1. orthorhombic CaZnO2 in No. 33, lithium-on-calcium substitution: r2SCAN with HSE06 band edges (remark: further charges may be stable) zero-phonon line for electron capture in charge state 0 2.85 eV, structural relaxation energy after a defect of charge 0 captures an electron 0.67 eV, average phonon energy for electron capture in charge state 0 60 meV, lower bound on the electron–phonon coupling strength (Huang–Rhys S) for electron capture at defect charge 0 11.1, classical barrier for nonradiative electron capture in the 0 charge state 1.78 eV, emission peak energy for radiative electron capture in charge state 0 2.18 eV
2. monoclinic CsCdAsSe3 in No. 14, vacancy on the arsenic sublattice: r2SCAN+rVV10 with HSE06 band edges (remark: further charges may be stable) zero-phonon line for electron capture in charge state +1 1.53 eV, structural relaxation energy after a defect of charge +1 captures an electron 0.81 eV, emission peak energy for radiative electron capture in charge state +1 0.72 eV, photoluminescence linewidth at 300 K for recombination of a conduction-band electron with the defect in charge state +1 0.49 eV
3. Te2Se in P63mc, Se vacancy: r2SCAN+rVV10 with HSE06 band edges (remark: further charges may be stable) zero-phonon energy for hole capture at a centre of charge 0 0.57 eV, reorganization energy for hole capture by the q = 0 defect 0.23 eV, avg. phonon energy (h⁺ capture at q = 0) 11 meV, lower bound on the electron–phonon coupling strength (Huang–Rhys S) for hole capture at defect charge 0 20.9, classical activation energy for non-radiative capture of a hole by the defect with charge 0 0.13 eV, peak emission energy E_em for hole capture at charge 0 (if radiative) 0.35 eV
4. tetragonal BeO in No. 136, nitrogen-on-oxygen substitution: r2SCAN with HSE06 band edges zero-phonon line for electron capture in charge state 0 6.08 eV, structural relaxation energy after a defect of charge 0 captures an electron 1.37 eV, average phonon energy for electron capture in charge state 0 111 meV, lower bound on the electron–phonon coupling strength (Huang–Rhys S) for electron capture at defect charge 0 12.4, emission peak energy for radiative electron capture in charge state 0 4.70 eV